First-principles data

rhombohedral MgHfN2 (R-3m); r2SCAN; static relative permittivity 43
monoclinic Ag2Sc2PuS6 (C2/m); r2SCAN; electron m* at 16° relative to the a axis 7.5 m0; me*[010] 19 m0; effective electron mass at 16° to the ab-plane normal 23 m0
monoclinic In2Te2Se (Cc), tellurium monovacancy (V_Te), site 4a: 0.15 0.28 0.9; r2SCAN+rVV10 with HSE06 band edges (remark: further charges may be stable); transition level ε(+2/0) measured from the VBM 0.34 eV; transition level ε(+2/0) measured down from the CBM 1.35 eV; acceptor ionization energy (0/-1) 1.14 eV; transition level ε(0/-1) measured down from the CBM 0.54 eV; transition level ε(-1/-2) measured from the VBM 1.16 eV; transition level ε(-1/-2) measured down from the CBM 0.52 eV
tetragonal TaTiPt2 (P4/mmm); PBEsol; electronic DOS in a window of about ±0.2 eV centered on the Fermi energy 1.080 states/eV per atom; Fermi velocity averaged over the Fermi surface 4.359 10⁵ m/s
monoclinic PdSO4 (C2/c), n-type carriers; HSE06 with spin–orbit coupling; absolute Seebeck coefficient S(T = 600 K) at doping level N = 1e+18 cm⁻³ -728 μV/K; absolute Seebeck coefficient S(T = 600 K) at doping level N = 1e+19 cm⁻³ -530 μV/K; absolute Seebeck coefficient S(T = 600 K) at doping level N = 1e+20 cm⁻³ -333 μV/K; absolute Seebeck coefficient S(T = 600 K) at doping level N = 1e+21 cm⁻³ -144 μV/K
KIrS2 (R3m); PBEsol; min. optical phonon freq. at Γ (imag. as negative) 104.7 cm^-1; average high-frequency dielectric constant 8.951; static refractive index n(0) averaged over directions 2.992
rhombohedral Ba3FeO4 (R-3c); r2SCAN+U; conduction-band effective mass 1.10 m0
monoclinic YCo3O6 (C2/m); r2SCAN+U; formation enthalpy -1.9 eV per atom
monoclinic Ba2Al2Se5 (C2/c); r2SCAN; formation enthalpy -1.7 eV per atom
tetragonal CaMg2Au2 (I4/mmm); r2SCAN; CIE L* 90; a* -3; color parameter b* 4; CIELAB chroma C* 5
tetragonal La5AsTe4 (I4/mmm); r2SCAN+rVV10; ωp 3.89 eV; r.m.s. Fermi speed 5.86 ×10⁵ m/s; figure of merit ρ0λ 19.8 ×10⁻¹⁶ Ω m²; smallest intraband plasma frequency 3.09 eV; ωp,max 4.24 eV; ρλ product along the best axis 16.8 ×10⁻¹⁶ Ω m²
RbK3Mg2Ge2 (Pm); r2SCAN; cell volume per atom 36 Å^3/atom